First-principles data

CsK6NaGe6Si2 [Pa-3, no. 205] | HSEsol | net moment 0.00 μB/formula unit
MnZnS2 [Cm, no. 8] | HSE06 | net moment 0.00 μB/formula unit
Mg2ZnTe3 [Cmc21, no. 36] | r2SCAN+rVV10 | net moment 0.00 μB/formula unit
ZnSiAs2 [P-4m2, no. 115] | r2SCAN | net moment 0.00 μB/formula unit
gallium pollucite (CsGaSi2O6) [I41/a, no. 88] | r2SCAN+rVV10 | net moment 0.00 μB/formula unit
MgMnCl4 [Fdd2, no. 43] | r2SCAN+U+rVV10 | net moment 0.00 μB/formula unit
Ti3Mg2 [R-3m, no. 166] | r2SCAN (remark: another spin order may be lower) | net moment 2.19 μB/formula unit
Cu2O(SO4) [P-1] | r2SCAN+rVV10 | net moment 0.00 μB/formula unit
NiSbSe4 [P2/m, no. 10] | r2SCAN+rVV10 | net moment 0.00 μB/formula unit
MgGa2SiN4 [Pmn21, no. 31] | r2SCAN | net moment 0.00 μB/formula unit
Co4Pd3Ni3 [P3m1] | r2SCAN (remark: another spin order may be lower) | net moment 11.1 μB/formula unit
PbThO4 [P2/c] | HSE06+D3 | net moment 0.00 μB/formula unit